First-principles data

According to hybrid DFT (HSE06), triclinic Al4B2N2As3P (P1) (under 5 GPa) has a maximum distance from B to its first-shell neighbors of 1.542 Å and a volume strain εV of -3.571 %.